At the r2SCAN+DMFT at 600 K, paramagnetic level, CaNi4O8 (R-3m) shows a max. local √⟨m_z²⟩ (DMFT) of 1.84 μ_B and a DMFT long-time local moment along one axis in the paramagnetic state, maximum over sites of 1.78 μ_B. At the r2SCAN+DMFT at 600 K, paramagnetic level, spinel Cu2GeO4 (I41/amd) shows a max. local √⟨m_z²⟩ (DMFT) of 0.94 μ_B and a DMFT long-time local moment along one axis in the paramagnetic state, maximum over sites of 0.86 μ_B.